Calculated properties

According to r²SCAN, tetragonal Bi1 Nd2 O2 (space group I4/mmm, #139) has a lowest plasma energy ħω_p over all polarisations of 0.21 eV, an E_p,mid/E_p,max of the three principal plasma energies of 1, a planar-surface α_s of 49 %, a daylight transmittance at a film thickness of 10 nm of 94 %, a quasi-static Q_LSPR (−ε_1/ε_2) at 633 nm of 0.00 and an optical reflectivity at a wavelength of 633 nm of 57 %. At the r²SCAN level, LiZn5N4 (space group P-42m) (wavelength: 633, thickness: 10) shows a lowest plasma energy ħω_p over all polarisations of 2.99 eV, an E_p,mid/E_p,max of the three principal plasma energies of 1, a width of the transparency window above the lowest plasmon of 0.00 eV, an optical reflectivity at a wavelength of 633 nm of 5 %, a quasi-static Q_LSPR (−ε_1/ε_2) at 633 nm of 0.00 and a L* value of 28. According to r2SCAN+rVV10, monoclinic Bi2 F4 Hg2 O4 Ta1 (space group P2₁/c, #14) has a lowest plasma energy ħω_p over all polarisations of 0.02 eV, an E_p,mid/E_p,max of the three principal plasma energies of 0.66, a planar-surface α_s of 64 %, a daylight transmittance at a film thickness of 10 nm of 83 %, a quasi-static Q_LSPR (−ε_1/ε_2) at 633 nm of 0.00 and an optical reflectivity at a wavelength of 633 nm of 37 %.